Computed values

BaPr2ZnS5 (#140) was studied in DFT (r2SCAN), where its heat capacity C_v at 50 K equals 74.7 J/(mol K), its heat capacity C_v at 100 K equals 144.9 J/(mol K), its heat capacity C_v at 200 K equals 195.3 J/(mol K), its heat capacity C_v at 298 K equals 209.7 J/(mol K), its heat capacity C_v at 600 K equals 220.5 J/(mol K) and its heat capacity C_v at 1000 K equals 223.2 J/(mol K).
Within DFT (r2SCAN), Ba3GaSb2O9 (P-3m1) is found to have an E_above_hull of 30 meV atom⁻¹, an E_coh of 4.98 eV atom⁻¹, a total density of states (TDOS) at E_F of 0.05 per eV per atom, a band value of the electronic specific heat coefficient of 1.8 mJ/(mol K²), a density ρ of 6.98 g cm⁻³ and an E_form (SOC) of -2.333 eV atom⁻¹.
Ti2Ag3 (#129) was studied in PBEsol+DMFT, where its Sommerfeld coefficient γ equals 17.630 mJ/(mol K²).
Within DFT (r2SCAN), Co3FeS8 (#148) is found to have an E_above_hull of 12 meV atom⁻¹, an E_coh of 4.00 eV atom⁻¹, a total density of states (TDOS) at E_F of 0.30 per eV per atom, a band value of the electronic specific heat coefficient of 8.6 mJ/(mol K²) and a density ρ of 4.89 g cm⁻³.
Ti2S (#164) was studied in PBEsol+DMFT, where its Sommerfeld coefficient γ equals 3.675 mJ/(mol K²).
Within r2SCAN+rVV10, K2MoO2S2 (#15) is found to have a heat capacity C_v at 50 K of 51.1 J/(mol K), a heat capacity C_v at 100 K of 96.6 J/(mol K), a heat capacity C_v at 200 K of 133.0 J/(mol K), a heat capacity C_v at 298 K of 149.1 J/(mol K), a heat capacity C_v at 600 K of 165.9 J/(mol K) and a heat capacity C_v at 1000 K of 171.5 J/(mol K).
Within DFT (r2SCAN), Fe5Co6Si (#71) is found to have an E_above_hull of 13 meV atom⁻¹, an E_coh of 4.97 eV atom⁻¹, a total density of states (TDOS) at E_F of 0.29 per eV per atom, a band value of the electronic specific heat coefficient of 8.2 mJ/(mol K²) and a density ρ of 8.09 g cm⁻³.
CuIn5S8 (#5) was studied in DFT (r2SCAN), where its heat capacity C_v at 50 K equals 109 J/(mol K), its heat capacity C_v at 100 K equals 199 J/(mol K), its heat capacity C_v at 200 K equals 290 J/(mol K), its heat capacity C_v at 298 K equals 319 J/(mol K), its heat capacity C_v at 600 K equals 342 J/(mol K) and its heat capacity C_v at 1000 K equals 346 J/(mol K).
Within DFT (r2SCAN), V2IrPt5 (#38) is found to have an E_above_hull of 59 meV atom⁻¹, an E_coh of 6.08 eV atom⁻¹, a total density of states (TDOS) at E_F of 0.98 per eV per atom, a band value of the electronic specific heat coefficient of 18.48 mJ/(mol K²), a density ρ of 18.1 g cm⁻³ and an E_form (SOC) of -0.460 eV atom⁻¹.
AmScSb (P4/nmm) was studied in r2SCAN+rVV10, where its E_above_hull equals 12 meV atom⁻¹, its E_coh equals 4.14 eV atom⁻¹, its total density of states (TDOS) at E_F equals 0.51 per eV per atom, its band value of the electronic specific heat coefficient equals 3.60 mJ/(mol K²), its density ρ equals 8.28 g cm⁻³ and its E_form (SOC) equals -0.910 eV atom⁻¹.
TaMoTe4 (#6) was studied in r2SCAN+rVV10, where its E_above_hull equals 22 meV atom⁻¹, its E_coh equals 4.40 eV atom⁻¹, its total density of states (TDOS) at E_F equals 0.50 per eV per atom, its band value of the electronic specific heat coefficient equals 7.08 mJ/(mol K²), its density ρ equals 8.34 g cm⁻³ and its E_form (SOC) equals -0.340 eV atom⁻¹.
Within DFT (r2SCAN), FeInZrS3 (#63) is found to have an E_above_hull of 73 meV atom⁻¹, an E_coh of 4.66 eV atom⁻¹, a total density of states (TDOS) at E_F of 0.22 per eV per atom, a band value of the electronic specific heat coefficient of 3.12 mJ/(mol K²) and a density ρ of 4.63 g cm⁻³.
Sc8GaC4 (I4/m) was studied in DFT (r2SCAN), where its E_above_hull equals 110 meV atom⁻¹, its E_coh equals 5.61 eV atom⁻¹, its total density of states (TDOS) at E_F equals 0.57 per eV per atom, its band value of the electronic specific heat coefficient equals 17.6 mJ/(mol K²) and its density ρ equals 3.58 g cm⁻³.
Zr2MoGe2 (#127) (+3% biaxial strain in the (100) plane, other dimensions held) was studied in PBEsol+DMFT, where its Sommerfeld coefficient γ equals 3.770 mJ/(mol K²).
GdBO3 (#62) was studied in a learned potential, harmonic, at constant volume, without any electrons' part, on a structure that the potential relaxed and DFT didn't, where its harmonic phonon heat capacity at 298 K calculated with a machine-learned potential equals 82.0 J/(mol K).
Ba3ZrIr2O9 (#194) was studied in DFT (r2SCAN), where its E_above_hull equals 0.0 meV atom⁻¹, its E_coh equals 5.89 eV atom⁻¹, its total density of states (TDOS) at E_F equals 0.05 per eV per atom, its band value of the electronic specific heat coefficient equals 2.0 mJ/(mol K²), its density ρ equals 8.19 g cm⁻³ and its E_form (SOC) equals -2.464 eV atom⁻¹.
TaNbCN (#160) was studied in PBEsol+DMFT, where its Sommerfeld coefficient γ equals 2.756 mJ/(mol K²).
Within DFT (r2SCAN), Heusler Co2TaGa is found to have an E_above_hull of 0.0 meV atom⁻¹, an E_coh of 5.43 eV atom⁻¹, a total density of states (TDOS) at E_F of 0.18 per eV per atom, a band value of the electronic specific heat coefficient of 1.72 mJ/(mol K²), a density ρ of 11.85 g cm⁻³ and an E_form (SOC) of -0.370 eV atom⁻¹.
Mg3Pt5 (#65) was studied in DFT (r2SCAN), where its E_above_hull equals 1 meV atom⁻¹, its E_coh equals 4.96 eV atom⁻¹, its total density of states (TDOS) at E_F equals 0.49 per eV per atom, its band value of the electronic specific heat coefficient equals 9.28 mJ/(mol K²), its density ρ equals 14.19 g cm⁻³ and its E_form (SOC) equals -0.733 eV atom⁻¹.
Within DFT (r2SCAN), WC-type ZrSe is found to have a lowest q = 0 optical phonon frequency ν_opt (minus sign if imaginary) of 227.8 1/cm, an average linear thermal expansion coefficient at room temperature of 7.940 ppm/°C, a mode-averaged Grüneisen parameter at room temperature of 1.536, an isobaric heat capacity C_p at room temperature of 47.32 J/(mol K) and an entropy at 298.15 K of 59.96 J/(mol K).
Within DFT (r2SCAN), Y3Ni2Ga7 (#65) is found to have an E_above_hull of 25 meV atom⁻¹, an E_coh of 4.13 eV atom⁻¹, a total density of states (TDOS) at E_F of 0.44 per eV per atom, a band value of the electronic specific heat coefficient of 12.4 mJ/(mol K²) and a density ρ of 6.61 g cm⁻³.
Within DFT (r2SCAN), AuGeAs (#5) is found to have a vibrational entropy at 50 K of 14.1 J/(mol K), a vibrational entropy at 100 K of 39.0 J/(mol K), a vibrational entropy at 200 K of 79.2 J/(mol K), a vibrational entropy at 298 K of 106.5 J/(mol K), a vibrational entropy at 600 K of 156.9 J/(mol K) and a vibrational entropy at 1000 K of 195.0 J/(mol K).
Within DFT (r2SCAN), Sc4Rh2PdSn (#166) is found to have an E_above_hull of 102 meV atom⁻¹, an E_coh of 5.15 eV atom⁻¹, a total density of states (TDOS) at E_F of 0.49 per eV per atom, a band value of the electronic specific heat coefficient of 9.28 mJ/(mol K²), a density ρ of 6.91 g cm⁻³ and an E_form (SOC) of -0.854 eV atom⁻¹.
Pd2AgSn (P4/mmm) was studied in PBEsol+DMFT, where its Sommerfeld coefficient γ equals 3.936 mJ/(mol K²).
Within DFT (r2SCAN), Zr2WPd (#123) is found to have an E_above_hull of 100 meV atom⁻¹, an E_coh of 6.17 eV atom⁻¹, a total density of states (TDOS) at E_F of 0.62 per eV per atom, a band value of the electronic specific heat coefficient of 5.84 mJ/(mol K²), a density ρ of 10.53 g cm⁻³ and an E_form (SOC) of -0.291 eV atom⁻¹.
CuFe2InSe4 (I-42m) was studied in DFT (r2SCAN), where its vibrational entropy at 50 K equals 45.6 J/(mol K), its vibrational entropy at 100 K equals 117.6 J/(mol K), its vibrational entropy at 200 K equals 228.8 J/(mol K), its vibrational entropy at 298 K equals 302.4 J/(mol K), its vibrational entropy at 600 K equals 438.4 J/(mol K) and its vibrational entropy at 1000 K equals 539.2 J/(mol K).
melt-quenched amorphous niobium tellurium oxide (Nb/(Nb+Te) = 0.11) was studied in r2SCAN+rVV10 (remark: a learned potential made the glass), where its vibrational entropy at 300 K equals 2.85 k_B per atom and its vibrational zero-point energy equals 62.3 meV atom⁻¹.
C15 TiFe2 was studied in DFT (r2SCAN), where its E_above_hull equals 0.0 meV atom⁻¹, its E_coh equals 4.89 eV atom⁻¹, its total density of states (TDOS) at E_F equals 0.70 per eV per atom, its band value of the electronic specific heat coefficient equals 4.98 mJ/(mol K²) and its density ρ equals 6.66 g cm⁻³.
Within DFT (r2SCAN), Ti3NbIn2 (#123) is found to have an E_above_hull of 24 meV atom⁻¹, an E_coh of 4.42 eV atom⁻¹, a total density of states (TDOS) at E_F of 0.55 per eV per atom, a band value of the electronic specific heat coefficient of 7.80 mJ/(mol K²) and a density ρ of 6.95 g cm⁻³.
Pt2NiAl3 (#122) was studied in PBEsol+DMFT, where its Sommerfeld coefficient γ equals 9.126 mJ/(mol K²).
Ca4AgAu3 (I4/mmm) was studied in DFT (r2SCAN), where its E_above_hull equals 35 meV atom⁻¹, its E_coh equals 3.37 eV atom⁻¹, its total density of states (TDOS) at E_F equals 0.71 per eV per atom, its band value of the electronic specific heat coefficient equals 13.28 mJ/(mol K²), its density ρ equals 7.51 g cm⁻³ and its E_form (SOC) equals -0.694 eV atom⁻¹.
AgMnSnSe4 (#74) was studied in DFT (r2SCAN), where its vibrational entropy at 50 K equals 43.4 J/(mol K), its vibrational entropy at 100 K equals 113.4 J/(mol K), its vibrational entropy at 200 K equals 214.9 J/(mol K), its vibrational entropy at 298 K equals 280.7 J/(mol K), its vibrational entropy at 600 K equals 400.4 J/(mol K) and its vibrational entropy at 1000 K equals 489.3 J/(mol K).